LDA gives cubic C6Cs2FeLiN6 (Fm-3m, cubic) a magnetic moment of 0.99 μB per formula unit.

r²SCAN predicts that Na3Zn2SbO6 (C2/m) has a magnetic moment of 0.00 μB per formula unit.

r²SCAN predicts that BiTaO5 (Cc) has a magnetic moment of 0.00 μB per formula unit.

r²SCAN gives MnP-type RhSi a magnetic moment of 0.00 μB per formula unit.